KTi3F9 (C2) by HSE -> calculated gap of one spin 9.04 eV
TlCrBr3 (Pm-3m) by HSE -> calculated gap of one spin 4.45 eV
Ag6TcF12 (R-3) by HSE -> calculated gap of one spin 3.83 eV
K2PaPuSe4 (P2/m) by HSE -> calculated gap of one spin 2.94 eV